Computed values

compound	space group	case	method	remark	result
NbFeB3	Cmcm	-	DFT-r2SCAN	-	energy above the convex hull 24 meV atom⁻¹; E_coh 6.48 eV atom⁻¹; N(E_F) 0.30 per eV per atom; bare Sommerfeld coefficient 3.55 mJ/(mol K²); volumetric mass density 6.82 g cm⁻³
ZrTi2Ni2Pd2As4	Pm	-	DFT-r2SCAN	-	energy above the convex hull 37 meV atom⁻¹; E_coh 4.78 eV atom⁻¹; N(E_F) 0.20 per eV per atom; bare Sommerfeld coefficient 5.2 mJ/(mol K²); volumetric mass density 7.62 g cm⁻³
SiAs4Se8	F-43m, No. 216	-	r2SCAN+rVV10	-	heat capacity C_v at 50 K 127 J/(mol K); heat capacity C_v at 100 K 226 J/(mol K); heat capacity C_v at 200 K 290 J/(mol K); heat capacity C_v at 298 K 307 J/(mol K); heat capacity C_v at 600 K 320 J/(mol K); heat capacity C_v at 1000 K 322 J/(mol K)
Ru4Ni2Pd3	Immm, No. 71	-	PBEsol+DMFT	-	electronic specific heat coefficient 35.190 mJ/(mol K²)
Co4Al3Ge	Pmmm, No. 47	uniaxial strain ∥ [001]: -2%	PBEsol+DMFT	-	electronic specific heat coefficient 16.088 mJ/(mol K²)
LaRh2B2N	I4/mmm, No. 139	-	PBEsol+DMFT	-	electronic specific heat coefficient 2.388 mJ/(mol K²)
ordered YSn0.5Ge0.5	P2_1/m, No. 11	-	DFT-r2SCAN	-	energy above the convex hull 16 meV atom⁻¹; E_coh 4.74 eV atom⁻¹; N(E_F) 0.44 per eV per atom; bare Sommerfeld coefficient 2.10 mJ/(mol K²); volumetric mass density 6.09 g cm⁻³; energy of formation including the spin-orbit interaction -0.900 eV atom⁻¹
LiCrBr4	P2/m, No. 10	-	r2SCAN+U+rVV10	-	S_vib at 50 K 27.6 J/(mol K); S_vib at 100 K 78.6 J/(mol K); S_vib at 200 K 159.0 J/(mol K); S_vib at 298 K 213.6 J/(mol K); S_vib at 600 K 314.4 J/(mol K); S_vib at 1000 K 390.6 J/(mol K)
Ni5As	Cmmm, No. 65	-	DFT-r2SCAN	-	energy above the convex hull 61 meV atom⁻¹; E_coh 4.42 eV atom⁻¹; N(E_F) 1.05 per eV per atom; bare Sommerfeld coefficient 14.88 mJ/(mol K²); volumetric mass density 9.28 g cm⁻³
V4AlSiC2	P-6m2, No. 187	-	DFT-r2SCAN	-	energy above the convex hull 28 meV atom⁻¹; E_coh 5.86 eV atom⁻¹; N(E_F) 0.45 per eV per atom; bare Sommerfeld coefficient 8.48 mJ/(mol K²); volumetric mass density 5.10 g cm⁻³
Fe (11-20)	P6/mmm, No. 191	film thickness 5.7 Å	PBEsol+DMFT	-	electronic specific heat coefficient 15.28 mJ/(mol K²)
Hf2Ni2P3	C2/m	-	DFT-r2SCAN	-	energy above the convex hull 37 meV atom⁻¹; E_coh 5.66 eV atom⁻¹; N(E_F) 0.38 per eV per atom; bare Sommerfeld coefficient 6.23 mJ/(mol K²); volumetric mass density 9.14 g cm⁻³; energy of formation including the spin-orbit interaction -1.055 eV atom⁻¹
TiRuNiZn	Pmmm, No. 47	in the ScRuNiZn lattice	PBEsol+DMFT	-	electronic specific heat coefficient 2.812 mJ/(mol K²)
Fe2Co2Ni3	C2/m	-	DFT-r2SCAN	-	energy above the convex hull 87 meV atom⁻¹; E_coh 4.73 eV atom⁻¹; N(E_F) 0.88 per eV per atom; bare Sommerfeld coefficient 14.49 mJ/(mol K²); volumetric mass density 8.70 g cm⁻³
Rb3PtH5	P4/mbm, No. 127	-	DFT-r2SCAN	-	S_vib at 50 K 63.0 J/(mol K); S_vib at 100 K 124.2 J/(mol K); S_vib at 200 K 200.7 J/(mol K); S_vib at 298 K 254.7 J/(mol K); S_vib at 600 K 369.9 J/(mol K); S_vib at 1000 K 468.0 J/(mol K)
Mg2Zn2In	P4/mbm, No. 127	-	DFT-r2SCAN	-	energy above the convex hull 78 meV atom⁻¹; E_coh 1.83 eV atom⁻¹; N(E_F) 0.32 per eV per atom; bare Sommerfeld coefficient 3.80 mJ/(mol K²); volumetric mass density 5.01 g cm⁻³
Fe7Co	Fm-3m	-	PBEsol+DMFT	doubtful: the result may owe much to the strain of another method's geometry	electronic specific heat coefficient 63.056 mJ/(mol K²)
La5Pd2Al3	Cmcm	-	DFT-r2SCAN	-	energy above the convex hull 29 meV atom⁻¹; E_coh 4.45 eV atom⁻¹; N(E_F) 0.76 per eV per atom; bare Sommerfeld coefficient 17.8 mJ/(mol K²); volumetric mass density 6.03 g cm⁻³
Cu5Sn4 with Zn on 6 of 15 Cu sites and In on 1 of 12 Sn sites	-	-	DFT-r2SCAN	it fails the test of stability	volume change vs. the unreacted elements -2.62 %; ΔH_f 0.0038 eV/atom; reaction energy for formation from competing phases 0.0689 eV/atom
CaCo2SbN	Cmcm, No. 63	-	DFT-r2SCAN	-	energy above the convex hull 36 meV atom⁻¹; E_coh 4.20 eV atom⁻¹; N(E_F) 0.23 per eV per atom; bare Sommerfeld coefficient 2.75 mJ/(mol K²); volumetric mass density 6.26 g cm⁻³; energy of formation including the spin-orbit interaction -0.427 eV atom⁻¹
Zr3Zn2Al4	C2/m, No. 12	-	DFT-r2SCAN	-	energy above the convex hull 40 meV atom⁻¹; E_coh 4.34 eV atom⁻¹; N(E_F) 0.29 per eV per atom; bare Sommerfeld coefficient 6.12 mJ/(mol K²); volumetric mass density 5.37 g cm⁻³
Mn2Pd9As	P4/mmm, No. 123	-	DFT-r2SCAN	-	energy above the convex hull 77 meV atom⁻¹; E_coh 4.16 eV atom⁻¹; N(E_F) 0.68 per eV per atom; bare Sommerfeld coefficient 19.2 mJ/(mol K²); volumetric mass density 10.6 g cm⁻³
ZrTaTi2	Fm-3m, No. 225	-	PBEsol+DMFT	-	electronic specific heat coefficient 22.776 mJ/(mol K²)
Zr2PtAuAl2	P-6m2, No. 187	-	DFT-r2SCAN	-	energy above the convex hull 110 meV atom⁻¹; E_coh 5.45 eV atom⁻¹; N(E_F) 0.46 per eV per atom; bare Sommerfeld coefficient 6.48 mJ/(mol K²); volumetric mass density 9.67 g cm⁻³; energy of formation including the spin-orbit interaction -0.861 eV atom⁻¹
Y3RuIn3Ge2	P-62m, No. 189	-	PBEsol+DMFT	-	electronic specific heat coefficient 8.415 mJ/(mol K²)
ZrTaNbSb	I4/mmm, No. 139	-	PBEsol+DMFT	-	electronic specific heat coefficient 7.404 mJ/(mol K²)
PdV2O6	C2/c	-	DFT-r2SCAN	-	S_vib at 50 K 17.1 J/(mol K); S_vib at 100 K 52.2 J/(mol K); S_vib at 200 K 123.3 J/(mol K); S_vib at 298 K 182.7 J/(mol K); S_vib at 600 K 311.4 J/(mol K); S_vib at 1000 K 419.4 J/(mol K)
CuAl2Cl8	P21/c	-	r2SCAN+rVV10	-	heat capacity C_v at 50 K 94 J/(mol K); heat capacity C_v at 100 K 161 J/(mol K); heat capacity C_v at 200 K 220 J/(mol K); heat capacity C_v at 298 K 244 J/(mol K); heat capacity C_v at 600 K 266 J/(mol K); heat capacity C_v at 1000 K 272 J/(mol K)
V3Ga2	-	(100) film, about 10 Å thick, with Al for the outermost Ga	PBEsol+DMFT	-	electronic specific heat coefficient 16.675 mJ/(mol K²)
Mn6O5F7	C2	-	r2SCAN+U	-	energy above the convex hull 36 meV atom⁻¹; N(E_F) 0.10 per eV per atom; bare Sommerfeld coefficient 4.5 mJ/(mol K²); volumetric mass density 4.39 g cm⁻³
SrGa2SnO6	R-3	-	DFT-r2SCAN	-	S_vib at 50 K 13 J/(mol K); S_vib at 100 K 48 J/(mol K); S_vib at 200 K 125 J/(mol K); S_vib at 298 K 194 J/(mol K); S_vib at 600 K 344 J/(mol K); S_vib at 1000 K 466 J/(mol K)
Ti2V4C3S3	C2/c, No. 15	-	DFT-r2SCAN	-	energy above the convex hull 68 meV atom⁻¹; E_coh 6.03 eV atom⁻¹; N(E_F) 0.42 per eV per atom; bare Sommerfeld coefficient 11.9 mJ/(mol K²); volumetric mass density 5.10 g cm⁻³